First-principles data

| crystal | space group | case | functional | remark | result |
|---|---|---|---|---|---|
| Ba2SnO2S2 | P21/m | - | r2SCAN | - | median energy of the optical transitions 7.064 eV |
| rhombohedral Fe₈Sc₃Ti | R3m, #160 | - | r2SCAN | - | elastic constant (C11) 247 GPa; elastic constant (C12) 83.9 GPa; elastic constant (C13) 76.5 GPa; elastic constant (C33) 255 GPa; elastic constant (C44) 73.9 GPa; elastic constant (C14) -10.5 GPa |
| monoclinic BaPo₆Sr₅ | C2/m, #12 | - | r2SCAN+rVV10 | - | electrons per atom (filled shells, Ba 5p) 6.0; band centre from the valence band top (filled shells, Ba 5p) -12.96 eV; electrons per atom (filled shells, Po 6p) 5.4; band centre from the valence band top (filled shells, Po 6p) -1.32 eV |
| Fe6Rh5Ir | Immm | - | r2SCAN | - | net magnetic moment 2.21 μB/atom |
| rhombohedral Mg₂P₂Se₆ | R3̄, #148 | Sb(Se), at the chemical potential limit most favorable to the defect | r2SCAN+rVV10 with HSE06 band edges | - | formation energy with Fermi level in mid gap 1.99 eV |
| wolframite-type MnMoO₄(001) slab | - | O-terminated, with O beneath, from the bulk band edges | HSE06 | - | surface electron affinity 5.05 eV |
| rhombohedral BeLiN₇Sc₂Ti₄ | R3m, #160 | - | r2SCAN | - | logarithmic mean energy of the phonons that couple in r2SCAN 32.8 meV; London penetration depth without defects in r2SCAN 66 nm; coherence length without defects in r2SCAN 34 nm; spread of the superconducting gap over the Fermi surface in r2SCAN 29 %; product of λ and the phonons' mean square energy in r2SCAN 1217 meV² |
| hexagonal Au₂CuIn₃La₃ | P6̄2m, #189 | - | r2SCAN | - | mean Bader charge (La) 1.49 e; mean Bader charge (Cu) -0.65 e; mean Bader charge (Au) -1.48 e; mean Bader charge (In) -0.29 e |
| tetragonal Co₂NpSi₂ | I4/mmm, #139 | - | r2SCAN | - | calculated band gap 0.00 eV |
| non-crystalline Te₀.₇₂Ge₀.₂₃In₀.₀₅ | - | - | r2SCAN+rVV10 | a learned potential made the glass | electronic dielectric constant 15.5; static dielectric constant 29.7 |
| monoclinic C₁₀H₇Cu₃I₂N₂S | C2/m, #12 | - | r2SCAN+rVV10 | - | volume 13.1 Å³/atom |
| tetragonal Ag₄SbSn | P4/mmm, #123 | - | r2SCAN | without LO-TO splitting | highest zone-center phonon frequency 148 cm-1 |
| CmCd3P3 | P63/mmc | - | r2SCAN | - | hole mass (in the ab plane) 0.37 m_e; hole mass (along c) 1.6 m_e |
| tetragonal CaMo₂O₄ | I4₁/amd, #141 | - | AM05 | - | largest spin moment on one atom 1.542 μB |
| rhombohedral PtSrZn₂ | R3̄m, #166 | - | r2SCAN | - | formation energy -0.60 eV/atom |
| MgHgS2 | R-3m | - | HSE06 | - | volume 24.4 Å³/atom |